Simulation summary

* ICl [P21/c]: HSE06+D3(BJ) unit cell volume 531.6 Å³, number of formula units Z 8
* Mo3NbCN3 [P3m1]: PET-OMat-S (machine-learned potential) cell volume (Z = 1) 83.81 Å³
* AuLuO2 [P63/mmc]: SevenNet-l3i5 (machine-learned potential) cell volume V 126.9 Å³, number of atoms in the cell 8
* CsCN [Pmmn]: vdW-DF3-opt1 unit cell volume 176.1 Å³, number of atoms in the cell 6